formula, space group, system, theory, result
BaCeBS4, P21/m, -, r2SCAN, energy above hull 3 meV/atom; cohesive energy 5.24 eV/atom; density 4.31 g/cm³
PdPt6B3, P1, -, r2SCAN, nearest neighbours (Pt–B) 2.08 Å; nearest neighbours (Pd–B) 2.12 Å
CoNiCuSn, Amm2, 1:1 superlattice, PBEsol, formation energy -0.05 eV/atom
La2CoPdO6, R-3, -, r2SCAN+U, elastic constant (C11) 260 GPa; elastic constant (C12) 145 GPa; elastic constant (C13) 115 GPa; elastic constant (C33) 246 GPa; elastic constant (C44) 67.6 GPa; elastic constant (C14) -1.6 GPa
Bi2Te3, C2/m, "Bi-site Sn (Sn_Bi), 4i, frac. coords. 0.23 0 0.69, growth conditions minimizing the defect's E_form", r2SCAN+rVV10 with HSE06 band edges, formation energy with Fermi level at valence band top (charge +1) 0.84 eV; formation energy with Fermi level at valence band top (charge -1) 1.44 eV
Cu3RuO6, R-3, -, r2SCAN, log moment slope with log volume 1.52; hydrostatic bulk modulus 173 GPa
CuNiRhS4, Imma, -, HSE06, calculated least direct gap 0.55 eV; calculated band gap with spin-orbit coupling 0.08 eV; calculated least direct gap with spin-orbit coupling 0.53 eV
ReRu3, P63/mmc, -, G0W0@r2SCAN, lifetime of electrons at 2 eV by G0W0 9.0 fs; inelastic mean free path of electrons at 2 eV by G0W0 3.04 nm; inelastic mean free path of electrons at 5 eV by G0W0 1.8 nm; lifetime of holes at 2 eV by G0W0 8.3 fs; inelastic mean free path of holes at 2 eV by G0W0 2.8 nm